Computed values

* BiAu5Cu (P4/mmm): DFT-r2SCAN unit cell volume 137.0 Å³, number of formula units Z 1
* Li2RbP (R-3m): PET-MAD-S 1.6 (machine-learned potential) unit cell volume (hexagonal axes, Z = 3) 283.9 Å³, volume per atom 23.66 Å³
* In2CaO4 (Fd-3m): MACE-MPA-0 (machine-learned potential) unit cell volume 834.3 Å³, number of atoms in the cell 56, volume per atom 14.90 Å³
* GeAs (C2/c): DFT-r2SCAN unit cell volume (144 atoms) 3864 Å³
* Ni3Au2 (R-3m): EAM (force field) unit cell volume (hexagonal axes) 205.7 Å³, number of atoms in the cell 15
* Ga2Pd2Sc (P-3m1): PET-OMAD-S (machine-learned potential) unit cell volume 86.34 Å³, number of atoms in the cell 5
* α-VSr2O4: DFT-r2SCAN unit cell volume 183.9 Å³, number of atoms in the cell 14
* Ni2Ir3Fe (P3m1): RPBE unit cell volume (Z = 1) 78.52 Å³, volume per atom 13.09 Å³
* GaAs: PET-OMAD-S (machine-learned potential) unit cell volume (Z = 4) 181.7 Å³, volume per atom 22.72 Å³
* CaHSBr (P63mc): DFT-PBEsol unit cell volume 196.3 Å³, number of atoms in the cell 8
* CsAg2LaBr6 (C2/m): r²SCAN+rVV10 unit cell volume (20 atoms) 738.6 Å³
* HgSrO2 (R-3m): DFT-r2SCAN unit cell volume (hexagonal axes) 242.5 Å³, number of atoms in the cell 12
* NaY2CuS4 (Cmcm): DFT-PBEsol unit cell volume 668.5 Å³, number of formula units Z 4
* MnGaSn (I4/mmm): DFT-r2SCAN (remark: doubtful) unit cell volume (Z = 4) 227.5 Å³
* KAgAl2S4 (I-42m): DFT (LDA) unit cell volume (16 atoms) 355.3 Å³
* Ga4O3 (Pca2_1): DFT-r2SCAN unit cell volume 419.7 Å³, number of formula units Z 4, volume per atom 14.99 Å³
* CuLaSi2 (Cmcm): DFT-r2SCAN unit cell volume 299.8 Å³, number of atoms in the cell 16
* TiLa3O (Pm-3m): DFT-PBEsol unit cell volume (5 atoms) 122.7 Å³
* Cd6Mg2Sr (Immm): DFT-HSE06 unit cell volume (Z = 2) 445.0 Å³, volume per atom 24.72 Å³
* SnSiGe2 (P3m1): DFT-PBEsol unit cell volume (4 atoms) 99.71 Å³, volume per atom 24.93 Å³
* ZnHg3CdSe5 (Imm2): r²SCAN+SOC unit cell volume 554.9 Å³, number of formula units Z 2, volume per atom 27.74 Å³
* double perovskite WCa3O6: r²SCAN+U unit cell volume (20 atoms) 257.0 Å³, volume per atom 12.85 Å³
* KBaZrNbO6 (F-43m): DFT-r2SCAN unit cell volume (Z = 4) 554.4 Å³
* MnFe2 (P-3m1): MEAM (force field) unit cell volume (Z = 2) 71.24 Å³